DFT results

zinc-blende ZnSe (F-43m) (+2% biaxial strain in the (111) plane) was studied in Stillinger-Weber (force field), where its strain-induced change in total energy equals 6.614 meV/atom and its mean in-plane stress σ∥ (positive = tensile) equals 2.387 GPa.